Simulation summary

Crystal & Symmetry & Case & Method & Remark & Result \\
\hline
PtP$_2$S$_6$ & C2 & n-type carriers & r2SCAN with spin–orbit coupling & The undoped crystal's own electrons and holes change the coefficient by 10 μV/K or more up to 10¹⁸ per cm³ at 900 K, and the second set's often at heavier doping and lower temperature too. Those values hang on the gap, and on giving electrons and holes the same relaxation time. r2SCAN usually makes a gap too narrow. HSE06 gives these bands a gap of 1.85 eV & thermoelectric power (TEP) at 900 K with doping of 1e+18 per cubic centimetre -690 μV/K; thermoelectric power (TEP) at 900 K with doping of 1e+19 per cubic centimetre -570 μV/K; thermoelectric power (TEP) at 900 K with doping of 1e+20 per cubic centimetre -374 μV/K; thermoelectric power (TEP) at 900 K with doping of 1e+21 per cubic centimetre -180 μV/K \\
InS & I4/mmm & p-type transport & HSE06 with spin–orbit coupling & - & thermoelectric power (TEP) at 900 K with doping of 1e+18 per cubic centimetre 120 μV/K; thermoelectric power (TEP) at 900 K with doping of 1e+19 per cubic centimetre 383 μV/K; thermoelectric power (TEP) at 900 K with doping of 1e+20 per cubic centimetre 232 μV/K; thermoelectric power (TEP) at 900 K with doping of 1e+21 per cubic centimetre 103 μV/K \\
BaSn$_2$O$_4$H$_2$ & P2$_1$/m & p-type transport & r2SCAN with spin–orbit coupling & - & thermoelectric power (TEP) at 900 K with doping of 1e+18 per cubic centimetre 715 μV/K; thermoelectric power (TEP) at 900 K with doping of 1e+19 per cubic centimetre 517 μV/K; thermoelectric power (TEP) at 900 K with doping of 1e+20 per cubic centimetre 319 μV/K; thermoelectric power (TEP) at 900 K with doping of 1e+21 per cubic centimetre 126 μV/K \\
1T-TiS2 & P-3m1 & electrons & HSE06 with spin–orbit coupling & - & thermoelectric power (TEP) at 900 K with doping of 1e+18 per cubic centimetre 73 μV/K; thermoelectric power (TEP) at 900 K with doping of 1e+19 per cubic centimetre -263 μV/K; thermoelectric power (TEP) at 900 K with doping of 1e+20 per cubic centimetre -344 μV/K; thermoelectric power (TEP) at 900 K with doping of 1e+21 per cubic centimetre -171 μV/K \\
VAg$_3$Se$_3$S & R3m & n-type carriers & r2SCAN with spin–orbit coupling & The undoped crystal's own electrons and holes change the coefficient by 10 μV/K or more up to 10¹⁹ per cm³ at 600 K and up to 10²⁰ at 900 K, and the second set's often at heavier doping and lower temperature too. Those values, of which some even have their sign reversed, hang on the gap, and on giving electrons and holes the same relaxation time. r2SCAN usually makes a gap too narrow. HSE06 gives these bands a gap of 1.53 eV; The electrons are so heavy that they may hop rather than move in bands, which the calculation assumes & thermoelectric power (TEP) at 900 K with doping of 1e+18 per cubic centimetre 387 μV/K; thermoelectric power (TEP) at 900 K with doping of 1e+19 per cubic centimetre 206 μV/K; thermoelectric power (TEP) at 900 K with doping of 1e+20 per cubic centimetre -417 μV/K; thermoelectric power (TEP) at 900 K with doping of 1e+21 per cubic centimetre -265 μV/K \\
NbCuS$_3$ & Pnma & p-type transport & r2SCAN with spin–orbit coupling & The undoped crystal's own electrons and holes change the coefficient by 10 μV/K or more up to 10¹⁹ per cm³ at 600 K and up to 10²⁰ at 900 K, and the second set's often at heavier doping and lower temperature too. Those values hang on the gap, and on giving electrons and holes the same relaxation time. r2SCAN usually makes a gap too narrow & thermoelectric power (TEP) at 900 K with doping of 1e+18 per cubic centimetre 64 μV/K; thermoelectric power (TEP) at 900 K with doping of 1e+19 per cubic centimetre 129 μV/K; thermoelectric power (TEP) at 900 K with doping of 1e+20 per cubic centimetre 307 μV/K; thermoelectric power (TEP) at 900 K with doping of 1e+21 per cubic centimetre 165 μV/K \\
Hg4CdS5 & P3m1 & electrons & r2SCAN with spin–orbit coupling & The undoped crystal's own electrons and holes change the coefficient by 10 μV/K or more up to 10¹⁸ per cm³ at 600 K and up to 10¹⁹ at 900 K, and the second set's often at heavier doping and lower temperature too. Those values hang on the gap, and on giving electrons and holes the same relaxation time. r2SCAN usually makes a gap too narrow & thermoelectric power (TEP) at 900 K with doping of 1e+18 per cubic centimetre -92 μV/K; thermoelectric power (TEP) at 900 K with doping of 1e+19 per cubic centimetre -94 μV/K \\
c-Zr$_3$N$_4$ & I$\bar{4}$3d & n-type carriers & HSE06 with spin–orbit coupling & - & thermoelectric power (TEP) at 900 K with doping of 1e+18 per cubic centimetre -580 μV/K; thermoelectric power (TEP) at 900 K with doping of 1e+19 per cubic centimetre -383 μV/K; thermoelectric power (TEP) at 900 K with doping of 1e+20 per cubic centimetre -196 μV/K; thermoelectric power (TEP) at 900 K with doping of 1e+21 per cubic centimetre -65 μV/K \\
InGeSe3 & P-31m & electrons & HSE06 with spin–orbit coupling & - & thermoelectric power (TEP) at 900 K with doping of 1e+18 per cubic centimetre -393 μV/K; thermoelectric power (TEP) at 900 K with doping of 1e+19 per cubic centimetre -206 μV/K; thermoelectric power (TEP) at 900 K with doping of 1e+20 per cubic centimetre -82 μV/K \\
Li5NBr2 & Immm & electrons & r2SCAN with spin–orbit coupling & - & thermoelectric power (TEP) at 900 K with doping of 1e+18 per cubic centimetre -518 μV/K; thermoelectric power (TEP) at 900 K with doping of 1e+19 per cubic centimetre -322 μV/K; thermoelectric power (TEP) at 900 K with doping of 1e+20 per cubic centimetre -150 μV/K \\
SrB$_2$C$_2$ & I4/mcm & p-type transport & r2SCAN with spin–orbit coupling & The undoped crystal's own electrons and holes change the coefficient by 10 μV/K or more up to 10¹⁸ per cm³ at 600 K and up to 10¹⁹ at 900 K, and the second set's often at heavier doping and lower temperature too. Those values hang on the gap, and on giving electrons and holes the same relaxation time. r2SCAN usually makes a gap too narrow. HSE06 gives these bands a gap of 0.85 eV & thermoelectric power (TEP) at 900 K with doping of 1e+18 per cubic centimetre 78 μV/K; thermoelectric power (TEP) at 900 K with doping of 1e+19 per cubic centimetre 299 μV/K; thermoelectric power (TEP) at 900 K with doping of 1e+20 per cubic centimetre 368 μV/K; thermoelectric power (TEP) at 900 K with doping of 1e+21 per cubic centimetre 201 μV/K \\
TeSe2 & P-3m1 & electrons & HSE06 with spin–orbit coupling & - & thermoelectric power (TEP) at 900 K with doping of 1e+18 per cubic centimetre -10 μV/K; thermoelectric power (TEP) at 900 K with doping of 1e+19 per cubic centimetre -80 μV/K; thermoelectric power (TEP) at 900 K with doping of 1e+20 per cubic centimetre -127 μV/K \\